First-principles data

monoclinic Sn3O2F2 in P2_1/c by r2SCAN+rVV10 → volume of the unit cell (Z = 4) 486.9 Å³
tetragonal NbTi in I4/mmm by SG4 → cell volume (16 atoms) 272.3 Å³